TmGaO3 in Pnma by DD-RSH-CAM (remark: 4f levels left out) → calculated band gap 7.07 eV
Ca₂CrO₃(PO₄) in Cm, monoclinic by r2SCAN+U → m*h (21° off [101]) 3.5 m_0, effective mass of holes in the b direction 3.9 m_0, effective mass of holes in the [101̄] direction 13 m_0
Rb₄Zn₆Ga₄SnSb₁₂ in I4̄3m, cubic, temperature: 300 by Boltzmann equation in PET-MAD, on a structure that the potential relaxed and DFT didn't → coherence (tunnelling) conductivity normalised to total κL at 300 K (BTE, MLIP force constants) 9.88 %, 4-phonon scattering normalised by total scattering for heat-transporting modes at 300 K (phonon Boltzmann equation, MLFF) 12.0 %, thermal-conductivity-weighted median phonon mean free path at 300 K from the BTE with a machine-learning interatomic potential 40.9 nm, a-axis lattice thermal conductivity at 300 K (BTE, machine-learned potential) 1.77 W m⁻¹ K⁻¹, BTE-calculated LTC along the b axis at 300 K using a machine-learning force field (MLFF) 1.77 W m⁻¹ K⁻¹, lattice thermal conductivity along the c axis at 300 K (BTE, MLIP) 1.77 W m⁻¹ K⁻¹
Al₀.₈₉Si₀.₁₁O₁.₅₅₅ glass by r2SCAN+rVV10 (remark: a learned potential made the glass; this method failed its lab check; its conductivities tend to be low) → Allen-Feldman thermal conductivity at 300 K 1.43 W m⁻¹ K⁻¹, thermal diffusivity coefficient at 300 K 0.602 mm²/s
K₂TiO₂Se in C2/c, monoclinic by r2SCAN → hull distance 20 meV/atom, E_coh 4.75 eV per atom, density 3.19 g/cm³
V₆MoFe₅ in Immm, orthorhombic by r2SCAN with spin–orbit coupling → μ₀M_spin 0.26 T
Mg5Ir6Sn in Cmmm by r2SCAN → shear modulus G 93.2 GPa, Young modulus 236 GPa, Poisson coefficient 0.27, density 12.8 g/cm³, incompressibility K 171 GPa, AU 0.29
zinc-blende Si₀.₅Ge₀.₅, P_Si–Hᵢ pair, an ordered alloy by HSE06 (remark: P_Si–H_i(+2) can rearrange into a lower defect) → metastable trap level Et − Ev (+1/+2) 0.21 eV, metastable trap depth Ec − Et (+1/+2) 0.88 eV
La4B6O15 in C2/c by LDA → formation energy -3.30 eV per atom
Cu₂In₂O₅ in P2/c, monoclinic by r2SCAN+U → mean Bader charge on copper atoms 1.15 e, mean Bader charge on indium atoms 1.97 e, mean Bader charge on oxygen atoms -1.25 e
Ag2InAsS4 in P1 by r2SCAN (remark: signs depend on the cell's orientation) → linear EO (Pockels) coefficient r11 11.3 pm/V, linear EO (Pockels) coefficient r32 7.01 pm/V, linear EO (Pockels) coefficient r43 6.62 pm/V, linear EO (Pockels) coefficient r31 5.63 pm/V, linear EO (Pockels) coefficient r12 5.08 pm/V, linear EO (Pockels) coefficient r53 4.93 pm/V
AgBi₂O₃F in P2₁/m, monoclinic by r2SCAN and r2SCAN+rVV10 → highest polar LO phonon frequency 586 cm^-1